Computed values

RbV4S8 in C2/m, #12 | DFT-r2SCAN | nearest-neighbour V–S distance: 2.28 angstrom | nearest-neighbour Rb–S distance: 3.33 angstrom
LaSc3S6 in P2_1/m, #11 | r²SCAN with spin–orbit coupling (remark: The undoped crystal's own electrons and holes change the coefficient by 10 μV/K or more up to 10¹⁸ per cm³ at 900 K, and the second set's often at heavier doping and lower temperature too. Those values hang on the gap, and on giving electrons and holes the same relaxation time. r2SCAN usually makes a gap too narrow. HSE06 gives these bands a gap of 1.45 eV) | undoped electrical conductivity over relaxation time along the best-conducting direction at 600 K: 0.00045 ×10¹⁸ per Ω m s | undoped electrical conductivity over relaxation time along the best-conducting direction at 900 K: 0.017 ×10¹⁸ per Ω m s | undoped σ/τ along the second-best conducting axis at 600 K: 0.00041 ×10¹⁸ per Ω m s | undoped σ/τ along the second-best conducting axis at 900 K: 0.016 ×10¹⁸ per Ω m s | lowest principal conductivity over scattering time at 600 K without doping: 0.00021 ×10¹⁸ per Ω m s | lowest principal conductivity over scattering time at 900 K without doping: 0.0075 ×10¹⁸ per Ω m s
Sr2HfPtO6 in C2/m, #12, +3% equibiaxial strain in (001) | DFT-r2SCAN | volume per atom: 13 Å³/atom
Mo2RhIr in Pmm2, #25 | DFT-r2SCAN | volume per atom: 15 Å³/atom
HfPd2Zn2 in C2/c, #15 | DFT-r2SCAN | DOS at E_F with SOC: 0.34 per eV per atom
CaLaMgTaO6 in P-1, #2 | evGW0 | calculated band gap E_g: 7.3 eV
Zr2Te in Cmcm, #63, (010) plane strained biaxially by +3%, remaining dimensions unchanged | DFT-PBEsol | density of states within about 0.2 eV of the Fermi energy: 0.782 states/eV per atom | strain energy per atom: 27.92 meV/atom | average in-plane normal stress (+ tensile, − compressive): 6.439 GPa
Mg5ZnO6 in P-6m2, #187 | DFT-r2SCAN | average κ_L at 300 K: 32.38 W/m-K | 300 K lattice thermal conductivity (LTC) transverse to the c axis: 31.25 W/m-K | c-axis lattice thermal conductivity at 300 K: 34.66 W/m-K | directionally averaged lattice thermal conductivity at 300 K without isotope scattering: 33.79 W/m-K
cuprite Cu2O, point defect Cd(Cu) | r²SCAN with HSE06 band edges | unpaired electron count at charge +1: 0.00 | unpaired electron count at charge 0: 1 | unpaired electron count at charge -1: 0.00
K2CeCuCl8 in P-1, #2 | r²SCAN+rVV10 | calculated band gap E_g: 1.0 eV
ScFe4Al in F-43m, #216 | DFT-r2SCAN | net magnetization: 1.4 μ_B/atom
rocksalt AgCl, at the r²SCAN equilibrium geometry | DD-r²SCANH with spin-orbit coupling | calculated band gap E_g: 3.2 eV; vs expt.: band gap 3.25 eV